DFT results

With r²SCAN, we obtain for scandium palladium silicide (ScPd₅Si) (P4/mmm) a states at the Fermi level per eV per atom of its element (Sc 3d) of 0.16, a states at the Fermi level per eV per atom of its element (Pd 4d) of 0.055 and a states at the Fermi level per eV per atom of its element (Si 3p) of 0.15. Calculations on SrCa₃Ni intermetallic (Pm3̄m) with r²SCAN yield a site moments (Sr) of 0.10 μB and a site moments (Ni) of 0.25 μB. Calculations on Pd₂PtSn intermetallic (P4/mmm) with r²SCAN yield a states at the Fermi level of 0.20 per eV per atom. With r²SCAN, we obtain for corundum-type dititanium trioxide(0001) surface a work function of 3.37 eV. Measurements on Ti2O3 (R-3c) find a work function of 3.9 eV (single crystal, (10-12) face, UHV cleaved).